DFT results

Pt4MnW (P4/mmm, no. 123) by DFT (r2SCAN) => N_5d(E_F) of W in states/(eV·W atom) 0.71, N_3d(E_F) of Mn in states/(eV·Mn atom) 0.23, N_5d(E_F) of Pt in states/(eV·Pt atom) 0.40
C15 Ir2Sr by DFT (r2SCAN) => first-neighbor distance r(Ir–Ir) 2.72 Å, nearest-neighbour Sr–Ir distance 3.19 Å